{"formula": "Hf3TiN3", "sg": "#160", "xc": "optB88-vdW", "D(E) averaged from about 0.2 eV below to about 0.2 eV above E_F [states/eV per atom]": 0.680}
{"formula": "HfTa5N10", "sg": "#38", "xc": "r2SCAN meta-GGA", "rigidity modulus [GPa]": 91, "elastic modulus [GPa]": 243}
{"formula": "VRhIrGa", "sg": "#119", "xc": "r2SCAN meta-GGA", "interband imaginary permittivity ε″ at 0.5 eV": 37, "interband imaginary permittivity ε″ at 0.75 eV": 23, "interband imaginary permittivity ε″ at 1 eV": 25, "interband imaginary permittivity ε″ at 1.25 eV": 25, "interband imaginary permittivity ε″ at 1.5 eV": 25, "interband imaginary permittivity ε″ at 2 eV": 31}
{"formula": "C7H7NO3S", "sg": "#2", "xc": "r2SCAN meta-GGA", "r2SCAN band gap before spin-orbit correction [eV]": 1.92}